DFT results

2H-WS2 [P63/mmc], at 300 K by r2SCAN+rVV10 → force from third-order IFCs as % of that from second-order IFCs at classical thermal displacements 11, % of heat-carrying phonon scattering from 4ph processes 5, percent of lattice heat conduction due to interband phonon tunneling 0.00
GeO6SrTe [P312], at 300 K by r2SCAN → force from third-order IFCs as % of that from second-order IFCs at classical thermal displacements 12, % of heat-carrying phonon scattering from 4ph processes 5, percent of lattice heat conduction due to interband phonon tunneling 2